* K$_3$Ag$_3$As$_2$ (space group R$\bar{3}$m): HSE conventional cell volume (hexagonal axes) 684.2 Å³, number of atoms in the cell 24, volume per atom 28.51 Å³
* L12 ScAl3 (space group Pm-3m): r²SCAN cell volume 68.12 Å³, number of formula units Z 1
* Ta$_2$Mo$_2$GeSi$_7$ (space group P4mm): r²SCAN cell volume V 169.7 Å³, number of atoms in the cell 12
* MnBr$_2$ (space group P$\bar{3}$m1): r²SCAN volume of the unit cell 84.24 Å³, number of atoms in the cell 3
* GdVO4 (space group I41/amd): r²SCAN+rVV10 volume of the unit cell (Z = 4) 326.9 Å³
* HfTiS2Se2 (space group Pm): PBE+D3(BJ) unit-cell volume 126.7 Å³, number of formula units Z 1
* RbNa$_2$Be$_3$Sb$_3$ (space group P$\bar{6}$2m): HSEsol cell volume V 228.1 Å³, number of formula units Z 1
* TaMoVCrC$_2$ (space group P4mm): HSE volume of the conventional unit cell 67.56 Å³, number of formula units Z 1
* Bi2TiO5 (space group Cmc21): r²SCAN+rVV10 cell volume V (32 atoms) 481.0 Å³
* zinc-blende BP (space group F-43m): GGA-PBE unit cell volume (Z = 4) 95.97 Å³, volume per atom 12.00 Å³
* GaAlAsP (space group I212121): HSE conventional cell volume 346.2 Å³, number of formula units Z 4
* BaAuSeF (space group Cmme): r²SCAN+rVV10 unit cell volume (Z = 4) 369.4 Å³